Mg2Zr2CuAgAu2 (P-4m2) by r2SCAN meta-GGA => field gradient's asymmetry (Cu) 0.00, quadrupole coupling size (Cu) 0.265 MHz, highest NQR line (Cu) 0.132 MHz, field gradient Vzz (Ag) 0.21 ×10²¹ V/m², field gradient's asymmetry (Ag) 0.00
cubic Pb₃MgS₄ (I-43m) by r2SCAN meta-GGA => electronic permittivity 10.76, lowest optical vibration at Γ 34 cm⁻¹, highest vibration at Γ, with the longitudinal shift 277 cm⁻¹, mean frequency of the polar vibrations 71 cm⁻¹
orthorhombic Ca₆Au₅As (Immm) by r2SCAN meta-GGA => absorption of a small sphere in water (400 to 700 nm) 29 μm²/μm³, absorption of a small sphere in water (700 to 1350 nm) 7.7 μm²/μm³
trigonal SrAg₂Se₂ (P-3m1) by RPA@r2SCAN => formation energy -1.02 eV per atom